Simulation summary

With r2SCAN + spin-orbit coupling, we obtain for CrNiRu3 (P21/m) a spin contribution to the magnetization of 0.11 T.
With r2SCAN shifted to the HSE06 gap, we obtain for CaCN2 (#62) a refractive index at 589 nm for light polarized along a of 1.83, a refractive index for 589 nm light polarised parallel to the b-axis of 1.66 and a refractive index n_c at 589 nm of 2.13.
With r2SCAN meta-GGA, we obtain for KBaCoH6 (potassium barium cobalt hydride) (#216) (remark: not an altermagnet) a spin polarisation of the current along its most favourable direction of 0.00 %, a largest altermagnetic band splitting of 0.00 eV and an average AM spin splitting of 0.000 eV.
Calculations on Cd4BeTe5 (cadmium beryllium telluride) (#82) with r2SCAN+rVV10 and r2SCAN (remark: signs depend on the cell's orientation) yield a piezo constant e14 of 0.07 C/m², a piezo constant e15 of 0.04 C/m², a piezo constant e31 of 0.06 C/m² and a piezo constant e36 of 0.07 C/m².